DFT results

DFT-r2SCAN run on La3Au2In3 (P-62m) finished: bulk resistivity times mean free path along the axis where the product is largest = 25.9 ×10⁻¹⁶ Ω m²
DFT-r2SCAN run on tetragonal BaAg₆Ge₂ (P4/mmm) finished: plasma frequency ωp = 5.07 eV, rms band velocity at the Fermi level = 8.44 ×10⁵ m/s, product of resistivity and mean free path = 16.8 ×10⁻¹⁶ Ω m², smallest principal plasma frequency = 4.92 eV, Drude plasma energy (maximum over directions) = 5.36 eV, resistivity × MFP along the best axis = 16.3 ×10⁻¹⁶ Ω m²
DFT-r2SCAN run on orthorhombic bismuth orthovanadate (BiVO₄) (Cmcm) finished: average Bader charge of Bi = 2.11 e, average Bader charge of V = 2.25 e, average Bader charge of O = -1.09 e
r2SCAN+U+rVV10 shifted to the HSE06 gap run on triclinic KCdCo₂Cl₈ (P1̄) finished: calculated optical absorption onset relative to Eg = 0.08 eV, direct absorption edge (α = 10 μm⁻¹) = 0.43 eV, direct-transition absorption coefficient α(589 nm) = 1.4 per μm, theoretical maximum power conversion efficiency of a 0.5 μm thick solar cell from direct absorption = 6.5 %